Computed values

CrF6TlZn (P312) was studied in r2SCAN with spin–orbit coupling, where its Cr orbital moment for magnetization along the c axis equals -0.027 μ_B and its Cr orbital moment for magnetization along [1 −1 0] equals -0.027 μ_B.
Within GFN1-xTB (tight binding), GeSi11 (Pmm2) is found to have a polycrystalline longitudinal elastic wave velocity v_l of 7.770 km/s, an isotropic aggregate V_S of 4.376 km/s and a Debye characteristic temperature from elastic data of 515.9 K.
Al2OY6(311) (Fm-3m) was studied in DFT-PBEsol, where its E_vac − E_F equals 3.20 eV.
Si (110) on AgAlS2 (110) was studied in r2SCAN+rVV10 with dielectric-dependent hybrid r2SCAN band edges (remark: this method missed its lab check), where its valence band offset E_v(Si) − E_v(AgAlS2) equals 2.05 eV and its conduction band offset E_c(Si) − E_c(AgAlS2) equals -0.64 eV.